Simulation summary

[HSE] cubic ordered AlSb0.25As0.75 (P-43m), As(3d5/2) photoemission peak: binding energy relative to the valence band maximum = 39.76 eV
[r²SCAN] tetragonal MgC2 (P42/mnm), C(1s) photoemission peak, reference: graphite, in space group 194: binding energy relative to the valence band maximum = 281.26 eV, XPS binding energy shift = -3.14 eV, initial-state contribution to the core-level shift = -3.71 eV, final-state contribution to the core-level shift = 0.57 eV
[HSE] cubic ordered In0.875Al0.125Sb (F-43m), In(3d5/2) photoemission peak: binding energy relative to the valence band maximum = 441.47 eV
[r²SCAN] monoclinic C9H15GdO12 (Cc), C(1s) photoemission peak, reference: graphite, in space group 194: binding energy relative to the valence band maximum = 283.93 eV, XPS binding energy shift = -0.47 eV, initial-state contribution to the core-level shift = -1.48 eV, final-state contribution to the core-level shift = 1.01 eV